DFT results

[DFT-r2SCAN] GdFeO3-type YTiO3: cohesive energy = 6.99 eV per atom